Within GGA-PBEsol, a (110) slab of sinoite (Si$_2$N$_2$O) (thickness t = 9.4 Å) is found to have a mean nearest-neighbour (NN) spacing of 1.655 Å, a film thickness measured between the outermost atomic centers of 7.818 Å and a shortest interatomic distance of 1.607 Å. Ag1 Sc1 Se2 (P$\bar{3}$m1, #164) (+1.5% (0001) biaxial strain, out-of-plane dimension fixed) was studied in GGA-PBEsol, where its mean nearest-neighbour (NN) spacing equals 2.754 Å, its shortest Sc nearest-neighbour distance equals 2.729 Å and its maximum distance from Sc to its first-shell neighbors equals 2.729 Å. Al1 Sb1 (applied [001]–[110] shear of +1.8%) was studied in GGA-PBEsol, where its mean nearest-neighbour (NN) spacing equals 2.657 Å, its shortest Sb nearest-neighbour distance equals 2.657 Å and its maximum distance from Sb to its first-shell neighbors equals 2.674 Å. HP3-SiS$_2$ (lattice fixed to that of GeS$_2$) was studied in GGA-PBEsol, where its mean nearest-neighbour (NN) spacing equals 2.153 Å and its average nearest-neighbor distance at the 4-coordinate Si site equals 2.153 Å. Within GGA-PBEsol, Zn5Se2Te3 (R3m) (-3.6% biaxial strain in the (0001) plane, other dimensions held) is found to have a mean nearest-neighbour (NN) spacing of 2.472 Å, a shortest Te nearest-neighbour distance of 2.533 Å and a maximum distance from Te to its first-shell neighbors of 2.581 Å. ThSb2 (P4/nmm) (on the lattice of ThBi2) was studied in r²SCAN, where its mean nearest-neighbour (NN) spacing equals 3.281 Å and its d$_{avg}$ (Sb site to first-shell neighbours) equals 3.328 Å. In1 N1 (uniaxial [0001] strain of +1%, laterally clamped) was studied in GGA-PBEsol, where its mean nearest-neighbour (NN) spacing equals 2.165 Å, its shortest In nearest-neighbour distance equals 2.165 Å and its maximum distance from In to its first-shell neighbors equals 2.176 Å. Within GGA-PBEsol, rock-salt SrTe (Fm-3m) (+2.4% biaxial strain in the (110) plane, other dimensions held) is found to have a mean nearest-neighbour (NN) spacing of 3.343 Å, a shortest Sr nearest-neighbour distance of 3.343 Å and a maximum distance from Sr to its first-shell neighbors of 3.382 Å. A (0001) slab of η-TiNi$_3$ (thickness t = 6.2 Å) was studied in GGA-PBEsol, where its mean nearest-neighbour (NN) spacing equals 2.467 Å, its film thickness measured between the outermost atomic centers equals 4.029 Å and its shortest interatomic distance equals 2.460 Å. Within r²SCAN, Pb1 S2 Zn1 (P$\bar{4}$m2, #115) (lattice fixed to that of CdZnS$_2$) is found to have a mean nearest-neighbour (NN) spacing of 2.350 Å and an average nearest-neighbor distance at the 4-coordinate Pb site of 2.676 Å. Au2 In1 Zr1 (Fm$\bar{3}$m, #225) (lattice fixed to that of ZrCu$_2$In) was studied in GGA-PBEsol, where its mean nearest-neighbour (NN) spacing equals 2.748 Å and its average nearest-neighbor distance at the 8-coordinate Au site equals 2.748 Å. rock-salt TaC (Fm-3m) (+3.6% uniaxial strain along [001], other dimensions held) was studied in GGA-PBEsol, where its mean nearest-neighbour (NN) spacing equals 2.220 Å, its shortest Ta nearest-neighbour distance equals 2.220 Å and its maximum distance from Ta to its first-shell neighbors equals 2.300 Å. Within GGA-PBEsol, a (11$\bar{2}$0) slab of ordered Cd$_{0.75}$Zn$_{0.25}$S$_{0.5}$Se$_{0.5}$ (R3m, #160) (thickness t = 6.2 Å) is found to have a mean nearest-neighbour (NN) spacing of 2.450 Å, a film thickness measured between the outermost atomic centers of 4.749 Å and a shortest interatomic distance of 2.252 Å. Al2 Au1 (Fm$\bar{3}$m, #225) (lattice fixed to that of PtAl$_2$) was studied in GGA-PBEsol, where its mean nearest-neighbour (NN) spacing equals 2.551 Å and its average nearest-neighbor distance at the 8-coordinate Au site equals 2.551 Å. Within r²SCAN, B2 Ga1 N2 P1 (P3m1, #156) (lattice fixed to that of AlB$_2$N$_2$P) is found to have a mean nearest-neighbour (NN) spacing of 1.646 Å and an average nearest-neighbor distance at the 3-coordinate Ga site of 1.892 Å. Within GGA-PBEsol, C1 Lu3 Pb1 (Pm$\bar{3}$m, #221) (lattice fixed to that of Sc$_3$PbC) is found to have a mean nearest-neighbour (NN) spacing of 2.441 Å and an average nearest-neighbor distance at the 2-coordinate Lu site of 2.255 Å. Within GGA-PBEsol, Ga2 N3 Sc1 (I$\bar{4}$m2, #119) (lattice fixed to that of Ga$_2$AlN$_3$) is found to have a mean nearest-neighbour (NN) spacing of 1.914 Å and an average nearest-neighbor distance at the 4-coordinate Sc site of 1.997 Å. Au1 H2 K1 O2 (Pm, #6) (lattice fixed to that of KAgH$_2$O$_2$) was studied in GGA-PBEsol, where its mean nearest-neighbour (NN) spacing equals 1.445 Å and its average nearest-neighbor distance at the 9-coordinate Au site equals 2.482 Å. The (010) surface of PbSO3 (P21/m) (8.0 Å film) was studied in GGA-PBEsol, where its mean nearest-neighbour (NN) spacing equals 1.734 Å, its film thickness measured between the outermost atomic centers equals 7.587 Å and its shortest interatomic distance equals 1.516 Å. Within GGA-PBE, a (101) slab of L10 AuAg (P4/mmm, #123) (thickness t = 9.6 Å) is found to have a mean nearest-neighbour (NN) spacing of 2.915 Å, a film thickness measured between the outermost atomic centers of 7.232 Å and a shortest interatomic distance of 2.912 Å. Within r²SCAN, Al3 Cu3 Ni2 (C2/m, #12) (lattice fixed to that of Ag$_2$Cu$_3$Al$_3$) is found to have a mean nearest-neighbour (NN) spacing of 2.518 Å and an average nearest-neighbor distance at the 14-coordinate Ni site of 2.830 Å. Within GGA-PBEsol, Be1 Cd1 S1 Se1 (P3m1, #156) (-3.6% (0001) biaxial strain, out-of-plane dimension fixed) is found to have a mean nearest-neighbour (NN) spacing of 2.239 Å, a shortest Be nearest-neighbour distance of 2.162 Å and a maximum distance from Be to its first-shell neighbors of 2.192 Å. Hf1 O2 (P4$_2$/nmc, #137) was studied in GGA-PBEsol (remark: doubtful), where its mean nearest-neighbour (NN) spacing equals 2.076 Å and its mean bond length at the Hf site for 4-fold coordination equals 2.076 Å. Within GGA-PBEsol, a (11$\bar{2}$0) slab of ordered CdSe$_{0.5}$Te$_{0.5}$ (P3m1, #156) (thickness t = 11.1 Å) is found to have a mean nearest-neighbour (NN) spacing of 2.645 Å, a film thickness measured between the outermost atomic centers of 9.584 Å and a shortest interatomic distance of 2.557 Å. Within GGA-PBE, a (11$\bar{2}$0) slab of ordered Cd$_{0.5}$Hg$_{0.5}$S$_{0.75}$Se$_{0.25}$ (P3m1, #156) (thickness t = 4.3 Å) is found to have a mean nearest-neighbour (NN) spacing of 2.486 Å, a film thickness measured between the outermost atomic centers of 2.767 Å and a shortest interatomic distance of 2.463 Å. Within GGA-PBEsol, a (010) slab of C1 Se1 Ta2 (Imm2, #44) (thickness t = 4.8 Å) is found to have a mean nearest-neighbour (NN) spacing of 2.257 Å, a film thickness measured between the outermost atomic centers of 3.570 Å and a shortest interatomic distance of 2.062 Å. B2 AgCd (uniaxial [111] strain of +2.4%, laterally clamped) was studied in r²SCAN, where its mean nearest-neighbour (NN) spacing equals 2.904 Å, its shortest Ag nearest-neighbour distance equals 2.904 Å and its maximum distance from Ag to its first-shell neighbors equals 2.965 Å. Within GGA-PBEsol, Li1 N1 O3 (R$\bar{3}$c, #167) (+2.4% (0001) biaxial strain, out-of-plane dimension fixed) is found to have a mean nearest-neighbour (NN) spacing of 1.446 Å, a shortest O nearest-neighbour distance of 1.262 Å and a maximum distance from O to its first-shell neighbors of 1.262 Å. Hf1 Zn3 (I4/mmm, #139) (lattice fixed to that of HfAl$_3$) was studied in GGA-PBEsol, where its mean nearest-neighbour (NN) spacing equals 2.766 Å and its average nearest-neighbor distance at the 12-coordinate Zn site equals 2.889 Å. Within GGA-PBEsol, Al1 Li1 (Fd$\bar{3}$m, #227) (lattice fixed to that of LiZn) is found to have a mean nearest-neighbour (NN) spacing of 2.625 Å and an average nearest-neighbor distance at the 8-coordinate Al site of 2.625 Å. Within r²SCAN, Br1 Na1 O3 (R3m, #160) (remark: doubtful) is found to have a mean nearest-neighbour (NN) spacing of 1.818 Å. half-Heusler ScNiSb (uniaxial [001] strain of +2.4%, laterally clamped) was studied in GGA-PBEsol, where its mean nearest-neighbour (NN) spacing equals 2.635 Å, its shortest Sb nearest-neighbour distance equals 2.635 Å and its maximum distance from Sb to its first-shell neighbors equals 2.635 Å.